Computed values

## MgAuAl2 (Cmcm)
r²SCAN results
calculated band gap: 0.00 eV

## Cs₂AgTaSe₄ (Fddd, orthorhombic)
r²SCAN results
minimum optical phonon frequency ω_min at the Γ point (imaginary modes negative): 13.24 1/cm

## PbTe(100) (Fm-3m)/Ba₅Sb₄(001) (Cmce) interface, fit 2
r2SCAN+rVV10 results
ideal work of separation: 0.695 J m-2
minimum distance across the interface d_min: 3.18 Å
dipole potential step across the interface: 1.75 eV

## CsB₉H₁₄ (P-1, triclinic)
HSE results
calculated lowest direct bandgap: 4.74 eV
calculated band gap including spin-orbit coupling: 4.72 eV